Crystal, Symmetry, Method, Theoretical bandgap [eV]
Cs2AgCl7, I4/mmm, hybrid DFT (HSE06), 1.6
Sc₄Ca₂As₃O₂, "I4/mmm, no. 139", DFT (r2SCAN), 0.0
Ga₃Ir, "P4₂/mnm, no. 136", hybrid DFT (HSE06), 0.2
K4Pt2Te3Se, Cm, TASK, 1.5